DFT results

## ZrTa2AlC4 [P1]
DFT-PBEsol results
unit cell volume: 177.4 Å³
number of formula units Z: 2
volume per atom: 11.09 Å³

## Cl6Cu4PV [F-43m, No. 216]
r²SCAN+U results
unit cell volume: 1117 Å³
number of atoms in the cell: 48

## N5NbSr5 [Pbcm, No. 57]
DFT (r2SCAN) results
unit cell volume (Z = 4): 842.2 Å³

## B4C4CaMn [P4/m, No. 83]
DFT-PBEsol results
unit cell volume (10 atoms): 96.91 Å³

## AlGa2Sb3 [Cmc21, No. 36]
hybrid DFT (HSE06) results
unit cell volume (24 atoms): 697.3 Å³

## CuPd2Zr3 [Cmmm, No. 65]
DFT (r2SCAN) results
unit cell volume (12 atoms): 217.8 Å³
volume per atom: 18.15 Å³

## Ba4In2TeSe7 [P1]
DFT (r2SCAN) results
unit cell volume: 459.1 Å³
number of atoms in the cell: 14

## Au2Ni3Sn2 [R-3m]
r²SCAN+rVV10 results
unit cell volume (hexagonal axes): 325.2 Å³
number of formula units Z: 3